Calculated properties

LC-ωPBE+SOC predicts that S substituting for O in LuScO2 (R-3m) (12.5% S) (remark: doubtful) has a calculated widest gap near the Fermi level of 4.699 eV and a calculated gap between filled and empty levels of 4.699 eV.
r2SCAN+rVV10 gives orthorhombic Cr3TeSe2(110) (Cmcm) a work function of 4.48 eV.
r2SCAN predicts that ZnIn2GeN4 (I-42m) has an electron density of states mass of 0.097 m_e, an effective density of conduction states at 300 K of 7.5e+17 per cm³, a distance to the next conduction band of 2.92 eV, a hole mass of 1.0 m_e, a hole density of states mass of 2.1 m_e and an effective density of valence states at 300 K of 7.4e+19 per cm³.
r2SCAN predicts that Ta3Zn (P4/mmm) has a field gradient Vzz (Zn) of -1.89 ×10²¹ V/m², a field gradient's asymmetry (Zn) of 0.00, a quadrupole coupling size (Zn) of 5.57 MHz and a highest NQR line (Zn) of 1.67 MHz.